Calculated properties

PbZnSnTe3 (Imm2, orthorhombic) (fixed PbCdSnTe3 cell) was studied in MVS, where its density of states within about 0.2 eV of the Fermi energy equals 0.099 states/eV per atom.

Within r²SCAN+rVV10 shifted to the HSE06 gap, C16H39NaO6Si3 (R3, rhombohedral) is found to have a n(E ⊥ c) at 589 nm of 1.61 and a refractive index along the c axis at 589 nm of 1.59.